Simulation summary

Ti-Mn-Ir compound Ti5MnIr4 [#123]; r2SCAN; magnetic moment per formula unit: 0.00 μB
Th2B2O7 [P-1]; HSE06; magnetic moment: 0.00 μB per formula unit
lithium disilicate (Li2Si2O5) [#60]; r2SCAN; total spin moment per formula unit: 0.00 μB
Mg2HgZnSb4 (magnesium mercury zinc antimonide) [#4]; r2SCAN; net magnetic moment: 0.00 μB/formula unit
BaMnSb [P4/nmm]; MS2 (remark: not the ground state); total magnetic moment per formula unit: 4.0 μB
Fe4IrNiSi2 (iron iridium nickel silicide) [#115]; r2SCAN; net magnetic moment: 10.72 μB per formula unit
copper metasilicate (CuSiO3) [#51]; rVV10 (remark: not the ground state); total magnetic moment per formula unit: 1.0 μB
Na6ZnBr8 (sodium zinc bromide) [#225]; r2SCAN+rVV10; net magnetic moment: 0.00 μB per formula unit
Li5Cu9Al2Si4 (lithium copper aluminum silicide) [#115]; r2SCAN; magnetic moment: 0.00 μB/formula unit
HfTiSe3 (hafnium titanium selenide) [#160]; r2SCAN+rVV10 (remark: the magnetic order is undecided); magnetic moment per formula unit: 1.43 μB
SmYGe2 (samarium yttrium germanide) [#11]; r2SCAN (remark: 4f moments left out); net moment per formula unit: 0.00 μB
tantalum oxynitride (TaON) [#129]; r2SCAN; net moment: 0.00 μB/formula unit
CoNi7 [Fm-3m]; MVS; magnetic moment: 7.25 μB/formula unit
BaOsF6 (barium osmium fluoride) [#148]; r2SCAN+D3(BJ)-ATM; magnetic moment per formula unit: 2.0 μB
Y5N3F4 [#12]; r2SCAN+D4 (remark: the magnetic order is undecided); net magnetic moment: 0.00 μB per formula unit
Mn21B6Pb2 [#225]; PBE (remark: another spin order may be lower); net moment: 23.00 μB/formula unit
MnCu5 [Amm2]; r2SCAN (remark: not the ground state); net magnetic moment: 4.20 μB per formula unit
CuAlP2S6 [#146]; HSE06+D3; net magnetic moment: 0.00 μB per formula unit
Ti9In3O2 [C2/m]; r2SCAN; total magnetic moment: 0.00 μB per formula unit
K2FeGe3Se8 [#4]; PBE0; magnetic moment: 0.00 μB/formula unit
GaAlS3 (gallium aluminum sulfide) [#12]; r2SCAN+D4; total spin moment: 0.00 μB/formula unit
copper selenate (CuSeO4) [#62]; r2SCAN+U+rVV10; net magnetisation per formula unit: 0.00 μB
KCu2SiS4 [#57]; r2SCAN; net magnetisation per formula unit: 0.00 μB
Fe3NiB2 (iron nickel boride) [#42]; PBEsol; magnetic moment: 5.91 μB/formula unit